At the HSE06 level, Cr on the Ga site (Cr_Ga) in GaN shows an emission linewidth at 300 K for hole capture by the 0 charge state of 0.58 eV. According to r2SCAN with HSE06 band edges, O vacancy in Sr5V3O12F (space group P63/m) (site 6h at 0.53 0.13 0.25) (remark: further charges may be stable) has an emission linewidth at 300 K for hole capture by the +1 charge state of 0.64 eV. According to r2SCAN+rVV10 with HSE06 band edges, Te vacancy in Al2SiTe (space group I-42d) has a PL FWHM (300 K, electron capture, initial charge +1) of 0.36 eV. At the r2SCAN+rVV10 with HSE06 band edges level, O vacancy in C8H12Br2O4 (space group P21/c) (site 4e at 0.12 0.07 0.11) (remark: Its formation energy is below zero at every Fermi level, so either the crystal takes up this defect in bulk, or a competing phase that would limit it isn't listed) shows an emission linewidth at 300 K for hole capture by the -1 charge state of 0.79 eV. At the r2SCAN with HSE06 band edges level, H in an interstitial position (H_i) in zircon-type YAsO4 (space group I4_1/amd, #141) shows an emission linewidth at 300 K for hole capture by the -1 charge state of 0.74 eV. According to r2SCAN with HSE06 band edges, H in an interstitial position (H_i) in TiSnO4 (space group Cm, #8) (remark: further charges may be stable) has an emission linewidth at 300 K for hole capture by the 0 charge state of 0.61 eV. At the r2SCAN+rVV10 with HSE06 band edges level, the F vacancy (V_F) in CaSn2F6 (space group P-1, #2) (atomic position 2i: 0.14, 0.92, 0.4) shows an emission linewidth at 300 K for hole capture by the 0 charge state of 0.64 eV. According to r2SCAN with HSE06 band edges, Ta on the W site (Ta_W) in scheelite-type BaWO4 (space group I4_1/a, #88) (remark: further charges may be stable) has a PL FWHM (300 K, electron capture, initial charge 0) of 0.62 eV.